Calculations on Sc₃Ru₂RhSn₃ (space group P6̄2m) with DFT (r2SCAN) yield a cell volume V of 167.6 Å³, a number of atoms in the cell of 9 and a volume per atom of 18.62 Å³.
With r2SCAN+D4, we obtain for Ge₅S₆ (space group C2/m) a unit cell volume of 1118 Å³, a number of formula units Z of 4 and a volume per atom of 25.40 Å³.